Simulation summary

When Bi2SbGaS6 [R3m, #160] is calculated with HSE06+D3(BJ), the unit cell volume (hexagonal axes, Z = 3) is 675.7 Å³ and the volume per atom is 22.52 Å³. We ran optB86b-vdW on trinickel boride [Pnma, #62] and found that its unit cell volume is 148.8 Å³ and its number of atoms in the cell is 16. When Pt5U [F-43m, #216] is calculated with r2SCAN, the unit cell volume (24 atoms) is 417.8 Å³. We ran r2SCAN on Nd2O2Se [P-3m1] and found that its unit cell volume (5 atoms) is 97.85 Å³. When SnBaNa2Br6 [R3, #146] is calculated with MACE-MPA-0 (machine-learned potential), the unit cell volume (hexagonal axes) is 1072 Å³ and the number of formula units Z is 3. We ran MACE-MPA-0 (machine-learned potential) on Pb5Se5Te [C2/m, #12] and found that its unit cell volume (22 atoms) is 702.8 Å³. When La2Sn2O5 [P21/m] is calculated with r2SCAN+rVV10, the unit cell volume (Z = 2) is 313.0 Å³. We ran PBEsol on rhombohedral germanium monoselenide and found that its unit cell volume (hexagonal axes, Z = 3) is 130.6 Å³.